DFT results

tetragonal InNi₇P₂ in I4/mmm | DFT (r2SCAN) | interband ε2 (3 eV): 9.2 | interband ε2 (5 eV): 5.5